DFT results

Ca₅O₆Zn (C2/m), In(Ca) (site 3 of 3), sublattice concentration 1/20; r²SCAN; substitution energy: 4.96 eV
M-type O₄TaY, Cd(Ta), sublattice concentration 1/4; MS1 (remark: doubtful: it includes the strain energy of another functional's geometry); substitution energy: 11.56 eV